DFT results

According to r²SCAN0, Cr5B3 (space group I4/mcm) has a volume of the unit cell (Z = 4) of 303.7 Å³. At the PET-OMat-S (machine-learned potential) level, ErCoCu (space group Imma) shows a volume of the unit cell of 186.1 Å³ and a number of formula units Z of 4. At the r²SCAN level, Ta2InSe2S2 (space group Cm) shows a volume of the unit cell (Z = 4) of 655.9 Å³. At the r²SCAN level, HgPd2F6 (space group P2_1/m) shows a volume of the unit cell (Z = 2) of 276.7 Å³ and a volume per atom of 15.37 Å³. At the CHGNet 0.3.0 (machine-learned potential) level, In2O (space group Pn-3m) shows a volume of the unit cell (6 atoms) of 136.6 Å³. According to HSE06, CsSn3SiB7N7F11 (space group P1) has a volume of the unit cell of 981.0 Å³ and a number of atoms in the cell of 60. According to r²SCAN, Ba3AgCdS3F3 (space group C222) has a volume of the unit cell of 994.8 Å³ and a number of atoms in the cell of 44. At the r²SCAN+rVV10 level, Tl2InPaSe4 (space group P2/m) shows a volume of the unit cell of 232.6 Å³ and a number of formula units Z of 1. At the r²SCAN level, Hf2ZrCN2 (space group P6_3/mmc) shows a volume of the unit cell (Z = 2) of 144.7 Å³. At the r²SCAN+D3 level, PH2Cl3 (space group P1) shows a volume of the unit cell of 388.8 Å³ and a number of formula units Z of 3. According to PBEsol, Rb2ZnCl4 (space group I4/mmm) has a volume of the unit cell (Z = 2) of 387.2 Å³. At the r²SCAN+rVV10 level, CdS (space group P6_3/mmc) shows a volume of the unit cell (4 atoms) of 81.78 Å³. According to HSE06, K3ScH2F4 (space group C2/m) has a volume of the unit cell (20 atoms) of 361.8 Å³ and a volume per atom of 18.09 Å³. At the PBEsol level, chalcopyrite CuGaSe2 shows a volume of the unit cell of 347.4 Å³ and a number of formula units Z of 4. According to rVV10, Zn4BiTeSBr (space group I-4m2) has a volume of the unit cell (16 atoms) of 392.0 Å³. According to HSE06, Mg6Ga3Si2Ge (space group C2) has a volume of the unit cell (24 atoms) of 469.4 Å³ and a volume per atom of 19.56 Å³.